Simulation summary

## CdMgO2 [No. 36]
CHGNet 0.3.0 (machine-learned potential) results
unit cell volume (16 atoms): 216.4 Å³

## SrMgPdGe2 [No. 22]
HISS results
unit cell volume: 414.5 Å³
number of atoms in the cell: 20

## CsIClF [No. 11]
r2SCAN results
unit cell volume (Z = 2): 307.5 Å³

## KSn2Se4 [No. 8]
HSE06 results
unit cell volume: 954.4 Å³
number of atoms in the cell: 28
volume per atom: 34.08 Å³

## TaAsCl [No. 160]
PBE+D3(BJ) results
unit cell volume (hexagonal axes): 347.0 Å³
number of formula units Z: 6

## m-zirconia
rigid-ion Morse (force field) results
unit cell volume (12 atoms): 141.6 Å³

## BaAg2Si2 [No. 139]
r2SCAN+SOC results
unit cell volume (10 atoms): 217.6 Å³

## Ti3WAl2 [No. 123]
HSE06 results
unit cell volume: 96.05 Å³
number of atoms in the cell: 6

## ThNiPb [No. 189]
r2SCAN+rVV10 results
unit cell volume: 201.2 Å³
number of formula units Z: 3

## beta-lead fluoride
PBEsol results
unit cell volume: 204.7 Å³
number of formula units Z: 4

## Ta4Ru2NiPdSn4 [No. 82]
HSE06 results
unit cell volume (24 atoms): 456.4 Å³

## cubic strontium titanate
SCAN results
unit cell volume (5 atoms): 59.80 Å³

## FeNi2Au [No. 2]
r2SCAN results
unit cell volume: 1018 Å³
number of atoms in the cell: 80
volume per atom: 12.73 Å³

## Heusler MnRh2Ge [No. 225]
PET-OMat-S (machine-learned potential) results
unit cell volume: 223.8 Å³
number of formula units Z: 4
volume per atom: 13.99 Å³

## NbAlB4 [No. 191]
r2SCAN results
unit cell volume: 53.10 Å³
number of formula units Z: 1

## Li2ReSe3 [No. 167]
r2SCAN results
unit cell volume (hexagonal axes): 613.7 Å³
number of atoms in the cell: 36